DFT results

CsNa₂Tl₃Cl₆ [C2/m, no. 12] by r2SCAN+rVV10 → unit cell volume (24 atoms) 717.6 Å³
CaPdNi [Imma, no. 74] by SevenNet-0 (machine-learned potential) → unit cell volume 207.2 Å³, number of atoms in the cell 12
V3C2Si [P63/mmc] by vdW-DF2 → unit cell volume (12 atoms) 134.4 Å³
La7In [Fm-3m] by PBEsol → unit cell volume (Z = 4) 1012 Å³
Y₄Pd₃Sn [Pmm2, no. 25] by r2SCAN → unit cell volume (Z = 1) 189.9 Å³
CrGeS₂ [R3̄m, no. 166] by r2SCAN (remark: not the ground state) → unit cell volume (hexagonal axes, Z = 3) 235.2 Å³
Zr₅SSe₅Te₄ [P3m1, no. 156] by rev-vdW-DF2 → unit cell volume 400.2 Å³, number of formula units Z 1, volume per atom 26.68 Å³
LiAg₃Ru₂O₆ [C2/m, no. 12] by PBEsol → unit cell volume 287.2 Å³, number of atoms in the cell 24
Sn₂Te₅ [C2/m, no. 12] by PET-MAD-S 1.6 (machine-learned potential) → unit cell volume (14 atoms) 511.2 Å³
BaZnAsF [P4/nmm, no. 129] by r2SCAN+rVV10 → unit cell volume (Z = 2) 168.3 Å³, volume per atom 21.04 Å³
SrLaPd₂As₂ [C2/m, no. 12] by PBEsol → unit cell volume 268.3 Å³, number of formula units Z 2, volume per atom 22.35 Å³
Na₂ZnCl₄ [Pnma, no. 62] by r2SCAN+rVV10 → unit cell volume 679.3 Å³, number of formula units Z 4, volume per atom 24.26 Å³
Zn₂(BF₄)As [C2, no. 5] by r2SCAN+rVV10 → unit cell volume 514.9 Å³, number of formula units Z 4
DySe [Fm-3m] by r2SCAN → unit cell volume 202.9 Å³, number of formula units Z 4
BaMgGa₃ [F222, no. 22] by MACE-MPA-0 (machine-learned potential) → unit cell volume (20 atoms) 487.5 Å³, volume per atom 24.38 Å³
NaNi₃B₂ [P6₂22, no. 180] by r2SCAN → unit cell volume (18 atoms) 180.9 Å³, volume per atom 10.05 Å³